Calculated properties

r2SCAN with HSE06 band edges predicts that a La_Sr center in strontium hafnium oxide (Sr2Hf3O8) in C2/m (remark: further charges may be stable) has a zero-phonon line (ZPL) for hole capture at q = 0 of 5.29 eV, a relaxation energy E_rel (hole capture, initial charge 0) of 0.95 eV, a mean phonon energy Eph for capture of a hole by the 0 charge state of 62 meV, a Huang–Rhys factor (lower bound) for hole capture in the 0 charge state of 15.4, a classical NMP hole-capture barrier (initial charge state 0) of 4.94 eV and a free-to-bound emission peak (radiative hole capture, initial q = 0) of 4.34 eV.

r2SCAN with HSE06 band edges gives a Eu_Zn center in zinc gallium aluminum oxide (ZnGaAlO4) in Imma a zero-phonon line (ZPL) for hole capture at q = 0 of 3.65 eV, a relaxation energy E_rel (hole capture, initial charge 0) of 0.74 eV, a mean phonon energy Eph for capture of a hole by the 0 charge state of 80 meV, a Huang–Rhys factor (lower bound) for hole capture in the 0 charge state of 9.2 and a free-to-bound emission peak (radiative hole capture, initial q = 0) of 2.92 eV.

r2SCAN+rVV10 with HSE06 band edges predicts that Mg on Al's site in CH10AlFN2O6P2 in Cmcm (remark: further charges may be stable) has a zero-phonon transition energy for electron capture by the q = 0 defect of 5.18 eV, a Franck-Condon shift dFC for capture of an electron by a center of charge 0 of 1.43 eV, a mean phonon energy of the q → q − 1 electron-capture transition with q = 0 of 112 meV, a lower bound on the Huang–Rhys factor S for electron capture in charge state 0 of 12.7, a classical ΔEb for nonradiative electron capture at charge 0 of 2.45 eV and a PL band maximum ħω_max for radiative capture of a CBM electron in charge state 0 of 3.75 eV.

r2SCAN+rVV10 with HSE06 band edges gives F on S's site in CdAl4Sb4S in R3m a zero-phonon transition energy for electron capture by the q = 0 defect of 0.92 eV, a Franck-Condon shift dFC for capture of an electron by a center of charge 0 of 0.93 eV, a mean phonon energy of the q → q − 1 electron-capture transition with q = 0 of 9 meV, a lower bound on the Huang–Rhys factor S for electron capture in charge state 0 of 99.7 and a classical ΔEb for nonradiative electron capture at charge 0 of 0.00 eV.

r2SCAN with HSE06 band edges gives a Sb_Sn center in titanium tin oxide (Ti2SnO6) in P-31m a zero-phonon line (ZPL) for hole capture at q = -1 of 2.81 eV, a relaxation energy E_rel (hole capture, initial charge -1) of 0.75 eV, a mean phonon energy Eph for capture of a hole by the -1 charge state of 68 meV, a Huang–Rhys factor (lower bound) for hole capture in the -1 charge state of 11.0, a classical NMP hole-capture barrier (initial charge state -1) of 1.41 eV and a free-to-bound emission peak (radiative hole capture, initial q = -1) of 2.06 eV.

r2SCAN+rVV10 with HSE06 band edges gives an O_Se center in layered monoclinic germanium diselenide (site 4e at 0.43 0.17 0.4) a zero-phonon line (ZPL) for hole capture at q = -2 of 2.00 eV, a relaxation energy E_rel (hole capture, initial charge -2) of 0.62 eV, a mean phonon energy Eph for capture of a hole by the -2 charge state of 17 meV, a classical NMP hole-capture barrier (initial charge state -2) of 0.76 eV, a free-to-bound emission peak (radiative hole capture, initial q = -2) of 1.37 eV and a FWHM at 300 K of the luminescence from hole capture by a centre of charge -2 of 0.43 eV.

r2SCAN with HSE06 band edges predicts that a Co_Sc center in yttrium scandate in P6_3cm has a zero-phonon transition energy for electron capture by the q = 0 defect of 2.65 eV, a Franck-Condon shift dFC for capture of an electron by a center of charge 0 of 0.93 eV, a mean phonon energy of the q → q − 1 electron-capture transition with q = 0 of 66 meV, a lower bound on the Huang–Rhys factor S for electron capture in charge state 0 of 14.2, a classical ΔEb for nonradiative electron capture at charge 0 of 0.79 eV and a PL band maximum ħω_max for radiative capture of a CBM electron in charge state 0 of 1.72 eV.

HSE06 predicts that Ta on Hf's site in 1T-HfS2 in P-3m1 has a zero-phonon line (ZPL) for hole capture at q = 0 of 1.49 eV, a relaxation energy E_rel (hole capture, initial charge 0) of 0.31 eV, a mean phonon energy Eph for capture of a hole by the 0 charge state of 35 meV, a Huang–Rhys factor (lower bound) for hole capture in the 0 charge state of 8.7, a classical NMP hole-capture barrier (initial charge state 0) of 1.14 eV and a free-to-bound emission peak (radiative hole capture, initial q = 0) of 1.18 eV.

r2SCAN+rVV10 with HSE06 band edges predicts that a F_Te center in indium monotelluride in R3m (site 3a at 0 0 0.49) has a zero-phonon transition energy for electron capture by the q = +1 defect of 0.59 eV, a Franck-Condon shift dFC for capture of an electron by a center of charge +1 of 0.28 eV, a mean phonon energy of the q → q − 1 electron-capture transition with q = +1 of 11 meV, a lower bound on the Huang–Rhys factor S for electron capture in charge state +1 of 25.6, a classical ΔEb for nonradiative electron capture at charge +1 of 0.09 eV and a PL band maximum ħω_max for radiative capture of a CBM electron in charge state +1 of 0.31 eV.

r2SCAN+rVV10 with HSE06 band edges gives a V_N center in C10H12CdN4O4 in P-1 (site 2i at 0.23 0.12 0.24) a zero-phonon line (ZPL) for hole capture at q = -1 of 2.51 eV, a relaxation energy E_rel (hole capture, initial charge -1) of 0.74 eV, a mean phonon energy Eph for capture of a hole by the -1 charge state of 85 meV, a classical NMP hole-capture barrier (initial charge state -1) of 1.07 eV, a free-to-bound emission peak (radiative hole capture, initial q = -1) of 1.78 eV and a FWHM at 300 K of the luminescence from hole capture by a centre of charge -1 of 0.61 eV.

r2SCAN+rVV10 with HSE06 band edges gives a V_Cs center in CsSbH2Cl8 in P-1 (remark: further charges may be stable) a zero-phonon transition energy for electron capture by the q = 0 defect of 1.78 eV and a Franck-Condon shift dFC for capture of an electron by a center of charge 0 of 1.60 eV.

r2SCAN with HSE06 band edges predicts that a Ca_Al center in dicalcium aluminate in Ima2 (site 4a at 0 0 0.49) (remark: further charges may be stable) has a zero-phonon transition energy for electron capture by the q = 0 defect of 4.14 eV, a Franck-Condon shift dFC for capture of an electron by a center of charge 0 of 1.54 eV, a mean phonon energy of the q → q − 1 electron-capture transition with q = 0 of 66 meV, a lower bound on the Huang–Rhys factor S for electron capture in charge state 0 of 23.3, a classical ΔEb for nonradiative electron capture at charge 0 of 1.10 eV and a PL band maximum ħω_max for radiative capture of a CBM electron in charge state 0 of 2.60 eV.

r2SCAN with HSE06 band edges gives interstitial H in MgMo3S4 in P-1 a zero-phonon line (ZPL) for hole capture at q = -1 of 1.27 eV, a relaxation energy E_rel (hole capture, initial charge -1) of 0.36 eV, a free-to-bound emission peak (radiative hole capture, initial q = -1) of 0.91 eV and a FWHM at 300 K of the luminescence from hole capture by a centre of charge -1 of 0.34 eV.

r2SCAN with HSE06 band edges gives a V_O center in magnesium pyroborate in P-1 (site 2i at 0.06 0.86 0.3) a zero-phonon transition energy for electron capture by the q = +2 defect of 3.66 eV, a Franck-Condon shift dFC for capture of an electron by a center of charge +2 of 2.46 eV, a mean phonon energy of the q → q − 1 electron-capture transition with q = +2 of 51 meV, a lower bound on the Huang–Rhys factor S for electron capture in charge state +2 of 48.1, a classical ΔEb for nonradiative electron capture at charge +2 of 0.14 eV and a PL band maximum ħω_max for radiative capture of a CBM electron in charge state +2 of 1.19 eV.

r2SCAN with HSE06 band edges gives interstitial N in wurtsalt ZnZrN2 in P3m1 (remark: further charges may be stable) a zero-phonon transition energy for electron capture by the q = +1 defect of 2.17 eV, a Franck-Condon shift dFC for capture of an electron by a center of charge +1 of 0.90 eV, a mean phonon energy of the q → q − 1 electron-capture transition with q = +1 of 102 meV, a classical ΔEb for nonradiative electron capture at charge +1 of 0.45 eV, a PL band maximum ħω_max for radiative capture of a CBM electron in charge state +1 of 1.27 eV and a FWHM at 300 K of the luminescence from electron capture by a centre of charge +1 of 0.73 eV.

r2SCAN with HSE06 band edges gives Cl on O's site in La2Pd2O5 in P42/m (site 8k at 0.2 0.59 0.24) a zero-phonon line (ZPL) for hole capture at q = 0 of 2.12 eV and a mean phonon energy Eph for capture of a hole by the 0 charge state of 43 meV.

r2SCAN with HSE06 band edges gives a Se_i center in hexagonal zinc selenide a zero-phonon transition energy for electron capture by the q = +1 defect of 1.96 eV, a Franck-Condon shift dFC for capture of an electron by a center of charge +1 of 0.29 eV, a mean phonon energy of the q → q − 1 electron-capture transition with q = +1 of 23 meV, a lower bound on the Huang–Rhys factor S for electron capture in charge state +1 of 12.5, a classical ΔEb for nonradiative electron capture at charge +1 of 2.45 eV and a PL band maximum ħω_max for radiative capture of a CBM electron in charge state +1 of 1.67 eV.

r2SCAN with HSE06 band edges predicts that a V_Ba center in BTO in C222_1 (site 8c at 0.01 0.33 0.1) has a zero-phonon transition energy for electron capture by the q = +3 defect of 2.63 eV, a Franck-Condon shift dFC for capture of an electron by a center of charge +3 of 1.28 eV, a mean phonon energy of the q → q − 1 electron-capture transition with q = +3 of 87 meV, a lower bound on the Huang–Rhys factor S for electron capture in charge state +3 of 14.8, a classical ΔEb for nonradiative electron capture at charge +3 of 0.35 eV and a PL band maximum ħω_max for radiative capture of a CBM electron in charge state +3 of 1.35 eV.

r2SCAN with HSE06 band edges predicts that a Te_i center in magnesium orthotellurate in R3 (remark: further charges may be stable) has a zero-phonon transition energy for electron capture by the q = +4 defect of 2.63 eV, a Franck-Condon shift dFC for capture of an electron by a center of charge +4 of 1.66 eV and a classical ΔEb for nonradiative electron capture at charge +4 of 0.14 eV.

r2SCAN+rVV10 with HSE06 band edges gives interstitial S in SrAu2S2 in I41/amd (remark: further charges may be stable) a zero-phonon line (ZPL) for hole capture at q = -2 of 1.72 eV, a relaxation energy E_rel (hole capture, initial charge -2) of 0.26 eV, a mean phonon energy Eph for capture of a hole by the -2 charge state of 23 meV, a Huang–Rhys factor (lower bound) for hole capture in the -2 charge state of 11.4, a classical NMP hole-capture barrier (initial charge state -2) of 2.02 eV and a free-to-bound emission peak (radiative hole capture, initial q = -2) of 1.45 eV.

r2SCAN with HSE06 band edges predicts that a Vac_Lu center in zircon lutetium orthovanadate (remark: further charges may be stable) has a zero-phonon transition energy for electron capture by the q = -2 defect of 2.57 eV, a Franck-Condon shift dFC for capture of an electron by a center of charge -2 of 0.64 eV, a mean phonon energy of the q → q − 1 electron-capture transition with q = -2 of 69 meV, a lower bound on the Huang–Rhys factor S for electron capture in charge state -2 of 9.3, a classical ΔEb for nonradiative electron capture at charge -2 of 1.45 eV and a PL band maximum ħω_max for radiative capture of a CBM electron in charge state -2 of 1.93 eV.

r2SCAN with HSE06 band edges gives a N_Se center in wurtzite-stannite Cu2MgSiSe4 (site 2a at 0 0.7 0.34) (remark: further charges may be stable) a zero-phonon transition energy for electron capture by the q = 0 defect of 1.64 eV, a Franck-Condon shift dFC for capture of an electron by a center of charge 0 of 0.14 eV, a mean phonon energy of the q → q − 1 electron-capture transition with q = 0 of 51 meV, a classical ΔEb for nonradiative electron capture at charge 0 of 3.97 eV, a PL band maximum ħω_max for radiative capture of a CBM electron in charge state 0 of 1.50 eV and a FWHM at 300 K of the luminescence from electron capture by a centre of charge 0 of 0.23 eV.

r2SCAN with HSE06 band edges gives a V_K center in potassium hafnium hydride (K2HfH6) in P-62m (remark: further charges may be stable) a zero-phonon transition energy for electron capture by the q = 0 defect of 3.47 eV, a Franck-Condon shift dFC for capture of an electron by a center of charge 0 of 2.19 eV, a mean phonon energy of the q → q − 1 electron-capture transition with q = 0 of 76 meV, a lower bound on the Huang–Rhys factor S for electron capture in charge state 0 of 29.0, a classical ΔEb for nonradiative electron capture at charge 0 of 0.19 eV and a PL band maximum ħω_max for radiative capture of a CBM electron in charge state 0 of 1.28 eV.

r2SCAN+rVV10 with HSE06 band edges gives F on S's site in Li3TlTiS4 in P-43m a zero-phonon line (ZPL) for hole capture at q = 0 of 2.66 eV, a relaxation energy E_rel (hole capture, initial charge 0) of 0.50 eV, a mean phonon energy Eph for capture of a hole by the 0 charge state of 45 meV, a Huang–Rhys factor (lower bound) for hole capture in the 0 charge state of 11.0, a classical NMP hole-capture barrier (initial charge state 0) of 2.36 eV and a free-to-bound emission peak (radiative hole capture, initial q = 0) of 2.17 eV.